Li$_6$Cd$_2$ZnSi$_3$Se$_{12}$ [Pmn2$_1$]; HSE06; calculated band gap in the presence of spin-orbit coupling: 2.95 eV